VMo<sub>4</sub>Ir<sub>5</sub> in P4/mmm by GGA-PBEsol -> unit cell volume 143.3 Å³, number of formula units Z 1, volume per atom 14.33 Å³
Ga4PN3 in Pm-3m by MACE-MPA-0 (machine-learned potential) -> unit cell volume 94.27 Å³, number of formula units Z 1
Al<sub>2</sub>AsSb in P3m1 by GGA-PBE -> unit cell volume 107.7 Å³, number of atoms in the cell 4
KO in P-62m by SevenNet-l3i5 (machine-learned potential) -> unit cell volume 226.9 Å³, number of atoms in the cell 12
MoTiSiC<sub>3</sub> in P3m1 by GGA-PBEsol -> unit cell volume (Z = 1) 71.47 Å³, volume per atom 11.91 Å³
P<sub>8</sub>SeS<sub>5</sub> in C2/m by rev-vdW-DF2 -> unit cell volume 527.0 Å³, number of formula units Z 2, volume per atom 18.82 Å³
hexagonal Gd<sub>2</sub>O<sub>3</sub> in P-3m1 by rigid-ion Morse (force field) -> unit cell volume (5 atoms) 74.34 Å³
Sc<sub>4</sub>InBiN<sub>2</sub> in Amm2 by r2SCAN meta-GGA -> unit cell volume (Z = 2) 279.0 Å³, volume per atom 17.44 Å³
PtNiAuGa in P4mm by HSE12s -> unit cell volume 56.46 Å³, number of atoms in the cell 4
Ni<sub>7</sub>Sn<sub>2</sub>GeAs<sub>2</sub> in I4/mmm by r2SCAN meta-GGA -> unit cell volume 362.2 Å³, number of formula units Z 2, volume per atom 15.09 Å³
CaSn<sub>2</sub>N<sub>2</sub> in R-3m by vdW-DF2 -> unit cell volume (hexagonal axes, Z = 3) 310.4 Å³
Na<sub>2</sub>CaSiSe<sub>4</sub> in I-42m by GGA-PBEsol -> unit cell volume (Z = 2) 412.7 Å³